Calculations on Sn-119 Moessbauer spectrometry of Ba<sub>2</sub>Sn in #62 with r2SCAN meta-GGA yield an isomer shift against CaSnO3 or SnO2 (Sn) of 1.92 mm/s, a quadrupole splitting (Sn) of -0.14 mm/s, a field gradient Vzz (Sn) of 1.58 ×10²¹ V/m² and a field gradient's asymmetry (Sn) of 0.47. Calculations on Sn-119 Moessbauer spectrometry of LaZnSn in #187 with r2SCAN meta-GGA yield an isomer shift against CaSnO3 or SnO2 (Sn) of 1.69 mm/s, a quadrupole splitting (Sn) of 0.44 mm/s, a field gradient Vzz (Sn) of -5.36 ×10²¹ V/m² and a field gradient's asymmetry (Sn) of 0.00. With r2SCAN meta-GGA, we obtain for Sn-119 Moessbauer spectrometry of LaCuSnSe<sub>3</sub> in #62 an isomer shift against CaSnO3 or SnO2 (Sn) of 3.69 mm/s, a quadrupole splitting (Sn) of -0.63 mm/s, a field gradient Vzz (Sn) of 6.90 ×10²¹ V/m² and a field gradient's asymmetry (Sn) of 0.80. With r²SCAN+rVV10, we obtain for the 119Sn Mössbauer spectrum of SnGeS2 in P21/m an isomer shift against CaSnO3 or SnO2 (Sn) of 3.23 mm/s, a quadrupole splitting (Sn) of 1.23 mm/s, a field gradient Vzz (Sn) of -14.7 ×10²¹ V/m² and a field gradient's asymmetry (Sn) of 0.17. With r2SCAN meta-GGA, we obtain for the 119Sn Mössbauer spectrum of Ni5Zn2Sn in I4/mmm an isomer shift against CaSnO3 or SnO2 (Sn) of 1.30 mm/s, a quadrupole splitting (Sn) of 0.03 mm/s, a field gradient Vzz (Sn) of -0.34 ×10²¹ V/m² and a field gradient's asymmetry (Sn) of 0.00. With r²SCAN+rVV10, we obtain for Sn-119 Moessbauer spectrometry of Ag<sub>8</sub>SnTe<sub>6</sub> in #31 an isomer shift against CaSnO3 or SnO2 (Sn) of 1.84 mm/s, a quadrupole splitting (Sn) of -0.25 mm/s, a field gradient Vzz (Sn) of 2.98 ×10²¹ V/m² and a field gradient's asymmetry (Sn) of 0.15. Calculations on the 119Sn Mössbauer spectrum of Ag6Au3Sn in P21/m with r2SCAN meta-GGA yield an isomer shift against CaSnO3 or SnO2 (Sn) of 2.28 mm/s. Calculations on Sn-119 Moessbauer spectrometry of LuIn<sub>2</sub>Sn in #123 with r2SCAN meta-GGA yield an isomer shift against CaSnO3 or SnO2 (Sn) of 2.35 mm/s, a quadrupole splitting (Sn) of -1.75 mm/s, a field gradient Vzz (Sn) of 21.1 ×10²¹ V/m² and a field gradient's asymmetry (Sn) of 0.00. With r2SCAN meta-GGA, we obtain for Sn-119 Moessbauer spectrometry of MgPdSn in #189 an isomer shift against CaSnO3 or SnO2 (Sn) of 1.93 mm/s, a quadrupole splitting (Sn) of -1.19 mm/s, a field gradient Vzz (Sn) of 14.0 ×10²¹ V/m² and a field gradient's asymmetry (Sn) of 0.43. With r2SCAN meta-GGA, we obtain for Sn-119 Moessbauer spectrometry of Rh<sub>2</sub>CrSn in #139 an isomer shift against CaSnO3 or SnO2 (Sn) of 1.34 mm/s, a quadrupole splitting (Sn) of 0.15 mm/s, a field gradient Vzz (Sn) of -1.81 ×10²¹ V/m² and a field gradient's asymmetry (Sn) of 0.00. With r2SCAN meta-GGA, we obtain for Sn-119 Moessbauer spectrometry of CoSn<sub>2</sub> in #225 an isomer shift against CaSnO3 or SnO2 (Sn) of 1.74 mm/s and a quadrupole splitting (Sn) of 0.00 mm/s. Calculations on Sn-119 Moessbauer spectrometry of LaPt<sub>2</sub>Sn in #194 with r2SCAN meta-GGA yield an isomer shift against CaSnO3 or SnO2 (Sn) of 1.55 mm/s, a quadrupole splitting (Sn) of -0.90 mm/s, a field gradient Vzz (Sn) of 10.9 ×10²¹ V/m² and a field gradient's asymmetry (Sn) of 0.00. Calculations on Sn-119 Moessbauer spectrometry of RhPtSn in #194 with r2SCAN meta-GGA yield an isomer shift against CaSnO3 or SnO2 (Sn) of 1.40 mm/s, a quadrupole splitting (Sn) of -1.06 mm/s, a field gradient Vzz (Sn) of 12.7 ×10²¹ V/m² and a field gradient's asymmetry (Sn) of 0.00. Calculations on Sn-119 Moessbauer spectrometry of LiScNiSn in #216 with r2SCAN meta-GGA yield an isomer shift against CaSnO3 or SnO2 (Sn) of 1.42 mm/s and a quadrupole splitting (Sn) of 0.00 mm/s. Calculations on Sn-119 Moessbauer spectrometry of Mo<sub>6</sub>AlSn in #200 with r2SCAN meta-GGA yield an isomer shift against CaSnO3 or SnO2 (Sn) of 1.30 mm/s and a quadrupole splitting (Sn) of 0.00 mm/s. With r2SCAN meta-GGA, we obtain for Sn-119 Moessbauer spectrometry of Zr<sub>3</sub>Cu<sub>4</sub>Sn<sub>2</sub> in #189 an isomer shift against CaSnO3 or SnO2 (Sn) of 1.67 mm/s, a quadrupole splitting (Sn) of 0.72 mm/s, a field gradient Vzz (Sn) of -8.74 ×10²¹ V/m² and a field gradient's asymmetry (Sn) of 0.00.